Task: estimate the BEEF-vdW result for orthorhombic SbPSe [Immm].
Answer: conventional cell volume (Z = 4) 300.2 Å³

Q: What does r²SCAN+U give for monoclinic Co$_{2}$P$_{2}$O$_{7}$ (cobalt pyrophosphate) [C2/c]?
A: The conventional cell volume is 496.8 Å³ and the number of atoms in the cell is 44.

Task: estimate the MACE-MPA-0 (machine-learned potential) result for tetragonal Cs$_{2}$LiInI$_{6}$ [P4/mmm] (remark: doubtful: it relaxed to a cell whose proportions differ from the given one's by over 8%).
Answer: conventional cell volume (10 atoms) 456.8 Å³

Task: estimate the r2SCAN result for triclinic IrZn$_{4}$C$_{3}$ [P-1].
Answer: conventional cell volume 823.0 Å³, number of formula units Z 8 and volume per atom 12.86 Å³

Q: What does r2SCAN give for rhombohedral Co$_{3}$Mn$_{10}$N$_{13}$ [R3m]?
A: The conventional cell volume (hexagonal axes) is 724.6 Å³ and the number of atoms in the cell is 78.

Q: What does BEEF-vdW give for orthorhombic Cu$_{3}$Al$_{5}$ [Amm2]?
A: The conventional cell volume is 234.0 Å³, the number of atoms in the cell is 16 and the volume per atom is 14.62 Å³.

Task: estimate the r²SCAN-L result for Sc2ZnO4 [R3m].
Answer: conventional cell volume (hexagonal axes) 258.6 Å³ and number of formula units Z 3

Task: estimate the PBEsol result for monoclinic Mg$_{3}$Y$_{2}$Lu$_{2}$Co$_{2}$ [P2/m].
Answer: conventional cell volume (Z = 1) 201.3 Å³

Task: estimate the r2SCAN result for orthorhombic Ti$_{3}$In [Pmmn].
Answer: conventional cell volume 144.1 Å³, number of formula units Z 2 and volume per atom 18.02 Å³

Task: estimate the PBEsol+D3 result for Ag3LuBr6 [R3].
Answer: conventional cell volume (hexagonal axes, 30 atoms) 791.4 Å³ and volume per atom 26.38 Å³

Q: What does r2SCAN give for zircon-type scandium arsenate?
A: The conventional cell volume is 277.0 Å³ and the number of formula units Z is 4.

Q: What does r²SCAN+rVV10 give for orthorhombic CaMgP$_{8}$ [C222$_{1}$]?
A: The conventional cell volume is 847.2 Å³, the number of formula units Z is 4 and the volume per atom is 21.18 Å³.